AlInCaF₆ (P312, No. 149); PET-MAD-S 1.6 (machine-learned potential); unit cell volume (Z = 1): 151.5 Å³
YbTl₂Cl₄ (I4/mmm, No. 139); DFT-PBEsol; unit cell volume: 432.1 Å³; number of formula units Z: 2
ilmenite-type SnCaO₃; B3LYP; unit cell volume (hexagonal axes): 410.7 Å³; number of formula units Z: 6
Li₂SiO₃ (Cmc2₁, No. 36); PET-OMat (a learned potential that was trained on PBE), at its own relaxed structure and not DFT's; unit cell volume: 242.4 Å³; number of atoms in the cell: 24
RuNiK₂O₆ (Fm-3m, No. 225); r2SCAN+rVV10; unit cell volume: 462.8 Å³; number of formula units Z: 4; volume per atom: 11.57 Å³
SrS (R3m, No. 160); DFT-r2SCAN; unit cell volume (hexagonal axes): 333.8 Å³; number of atoms in the cell: 12
CdHg₄Se₂Te₃ (Imm2, No. 44); DFT-PBEsol; unit cell volume: 640.8 Å³; number of formula units Z: 2
BeSrNCl (Cmce, No. 64); DFT-r2SCAN; unit cell volume: 521.6 Å³; number of atoms in the cell: 32
VAgK₂S₄ (Fddd, No. 70); r2SCAN+rVV10; unit cell volume (Z = 8): 1651 Å³
AlGaHgTe₄ (I-4, No. 82); DFT-PBEsol; unit cell volume: 441.2 Å³; number of atoms in the cell: 14; volume per atom: 31.51 Å³
Hf₂Ge (I4/mcm, No. 140); r2SCAN+SOC; unit cell volume: 229.9 Å³; number of formula units Z: 4; volume per atom: 19.16 Å³
Al₄RhCoIr (Amm2, No. 38); DFT-HSE06; unit cell volume (14 atoms): 195.8 Å³
ordered PbSe₀.₅Te₀.₅ (Cm, No. 8); PET-OMat-S (machine-learned potential); unit cell volume (24 atoms): 789.4 Å³
OsTiP (P-62m, No. 189); DFT-r2SCAN; unit cell volume: 124.5 Å³; number of formula units Z: 3
NiCoZr₆ (I4/mmm, No. 139); DFT-r2SCAN; unit cell volume (Z = 2): 315.4 Å³
graphite (C) (P6₃/mmc, No. 194); vdW-DF2; unit cell volume (4 atoms): 37.08 Å³
CdCN₂ (R-3m, No. 166); rev-vdW-DF2; unit cell volume (hexagonal axes, Z = 3): 159.2 Å³
PdPt3Si4 (Pm); HISS; unit cell volume (Z = 1): 117.5 Å³
monoclinic SnCu₂S₃; rVV10; unit cell volume: 502.6 Å³; number of atoms in the cell: 24; volume per atom: 20.94 Å³
InV₂C (P6₃/mmc, No. 194); BEEF-vdW; unit cell volume: 108.3 Å³; number of atoms in the cell: 8; volume per atom: 13.53 Å³
PdGeS (Pca21); optPBE-vdW; unit cell volume: 215.2 Å³; number of atoms in the cell: 12; volume per atom: 17.93 Å³
CuBS2 (I-42d); DFT-r2SCAN; unit cell volume: 225.4 Å³; number of formula units Z: 4
SnBi₂S₄ (R-3m, No. 166); rev-vdW-DF2; unit cell volume (hexagonal axes, 21 atoms): 540.5 Å³
SnZnCu₂S₃Se (Cc, No. 9); SG4; unit cell volume (Z = 4): 645.9 Å³; volume per atom: 20.18 Å³
rock-salt SrPo; r2SCAN+rVV10; unit cell volume (8 atoms): 316.0 Å³; volume per atom: 39.50 Å³
TaMg₂O₄ (C222₁, No. 20); DFT-r2SCAN; unit cell volume: 632.2 Å³; number of atoms in the cell: 56
ScPt2In7 (I4/mmm); DFT-r2SCAN; unit cell volume: 442.8 Å³; number of atoms in the cell: 20
Al₂EuSb₂O₇ (R32, No. 155); DFT-r2SCAN; unit cell volume (hexagonal axes): 572.4 Å³; number of atoms in the cell: 36
Cd3Ga2Te6 (C2); DFT-HSE06; unit cell volume (Z = 2): 742.7 Å³
AcLiSb₂Se (P4/nmm, No. 129); r2SCAN+rVV10; unit cell volume (10 atoms): 266.3 Å³
TiHfCSb (P6₃mc, No. 186); DFT-PBEsol; unit cell volume (Z = 2): 126.0 Å³
Al₂La₆N (Fm-3m, No. 225); DFT-r2SCAN; unit cell volume (36 atoms): 1039 Å³